First-principles data

Ag2SiSe3 [Cmc2_1] | r2SCAN+rVV10 | calculated bandgap: 0.91 eV
CuMn4GaSe8 [F-43m] | hybrid DFT (HSE06) | calculated bandgap: 0.00 eV